| formula | symmetry | theory | result |
|---|---|---|---|
| Zr3Co intermetallic | Cmcm, no. 63 | HSE06 | volume of the conventional unit cell 317.0 Å³; number of formula units Z 4 |
| 4H-Ge | P63/mmc | PBE | volume of the conventional unit cell (8 atoms) 191.7 Å³ |
| Cs3CuHg2Cl9 | P-3m1 | r2SCAN+rVV10 | volume of the conventional unit cell 408.2 Å³; number of atoms in the cell 15; volume per atom 27.21 Å³ |
| cobalt indium iron oxide (CoInFeO4) | Imma, no. 74 | PBE+U | volume of the conventional unit cell (Z = 4) 339.6 Å³; volume per atom 12.13 Å³ |
| yttrium aluminum silicide (Y2AlSi2) | Immm, no. 71 | r2SCAN | volume of the conventional unit cell 203.7 Å³; number of atoms in the cell 10 |
| CuPt intermetallic | Pmma, no. 51 | PBEsol | volume of the conventional unit cell 53.02 Å³; number of formula units Z 2 |
| strontium lanthanum gallium nitride (SrLa2GaN) | P4/mmm, no. 123 | r2SCAN+rVV10 | volume of the conventional unit cell 131.2 Å³; number of atoms in the cell 5 |
| CSi3 | R3m | PET-MAD-S 1.6 (machine-learned potential) | volume of the conventional unit cell (hexagonal axes) 174.8 Å³; number of formula units Z 3; volume per atom 14.57 Å³ |
| zinc iron sulfide (Zn2Fe2S5) | P1, no. 1 | r2SCAN | volume of the conventional unit cell (18 atoms) 370.8 Å³ |
| zinc-blende CuBr | - | r2SCAN | volume of the conventional unit cell 181.2 Å³; number of atoms in the cell 8; volume per atom 22.65 Å³ |
| SrRu2Ga5 | Immm | r2SCAN | volume of the conventional unit cell (16 atoms) 297.5 Å³; volume per atom 18.59 Å³ |
| Sc2HfZn3 | P-3m1 | r2SCAN | volume of the conventional unit cell (Z = 1) 108.9 Å³ |
| ordered Al0.5Ga0.5P | P-4m2, no. 115 | WC | volume of the conventional unit cell (12 atoms) 246.5 Å³ |
| silver aluminum antimonide (Ag6AlSb) | Pmm2, no. 25 | PBEsol | volume of the conventional unit cell (Z = 1) 139.6 Å³ |
| nickel tin antimonide (NiSnSb) | F-43m, no. 216 | HSE06 | volume of the conventional unit cell (12 atoms) 247.4 Å³ |
| Bi2Hg3S2Cl8 | C2/m | vdW-DF3-opt2 | volume of the conventional unit cell 800.1 Å³; number of formula units Z 2 |
| zinc-blende CdTe | - | PET-OMAD-S+D3(BJ) (machine-learned potential) | volume of the conventional unit cell (8 atoms) 263.7 Å³ |
| Dy3Cd8 intermetallic | R-3m, no. 166 | r2SCAN+rVV10 | volume of the conventional unit cell (hexagonal axes, Z = 3) 756.4 Å³ |
| Sc2HgSe2Te2 | C2, no. 5 | PBEsol | volume of the conventional unit cell (Z = 2) 442.8 Å³ |
| iron aluminum germanide (Fe2Al5Ge3) | P3m1, no. 156 | r2SCAN | volume of the conventional unit cell 1341 Å³; number of atoms in the cell 80 |
| niobium selenide (NbSe5) | Cmcm, no. 63 | rev-vdW-DF2 | volume of the conventional unit cell 595.2 Å³; number of formula units Z 4; volume per atom 24.80 Å³ |
| ZrHfSSe3 | Pm, no. 6 | PBE+D3(BJ) | volume of the conventional unit cell 142.2 Å³; number of formula units Z 1 |
| silver indium telluride (AgInTe2) | I-42d, no. 122 | r2SCAN | volume of the conventional unit cell (Z = 4) 545.5 Å³ |
| lead cadmium chloride (PbCd2Cl6) | P-31m, no. 162 | r2SCAN+rVV10 | volume of the conventional unit cell (Z = 1) 242.0 Å³; volume per atom 26.89 Å³ |
| hexagonal WC | P-6m2 | PET-MAD-S 1.6 (machine-learned potential) | volume of the conventional unit cell 21.07 Å³; number of atoms in the cell 2; volume per atom 10.53 Å³ |
| rubidium sodium beryllium arsenide (Rb3NaBe4As4) | Cm, no. 8 | r2SCAN+rVV10 | volume of the conventional unit cell 604.3 Å³; number of atoms in the cell 24; volume per atom 25.18 Å³ |
| Ta | Im-3m, no. 229 | PET-OMat-S (machine-learned potential) | volume of the conventional unit cell 36.50 Å³; number of atoms in the cell 2 |
| CrSe2O6 | P21/c, no. 14 | PET-OMat-S (machine-learned potential) | volume of the conventional unit cell 274.8 Å³; number of formula units Z 2 |
| RhNi2Al3 intermetallic | P-3m1, no. 164 | SevenNet-l3i5 (machine-learned potential) | volume of the conventional unit cell (Z = 1) 75.94 Å³ |
| TiV2N | P4/nmm | HISS | volume of the conventional unit cell 90.57 Å³; number of atoms in the cell 8 |
| Hg2SnSeTe2 | P-3m1, no. 164 | PBEsol | volume of the conventional unit cell (6 atoms) 159.7 Å³; volume per atom 26.62 Å³ |
| cesium gold hydride (Cs2AuH5) | I4mm, no. 107 | PBEsol+D3 | volume of the conventional unit cell 339.8 Å³; number of formula units Z 2 |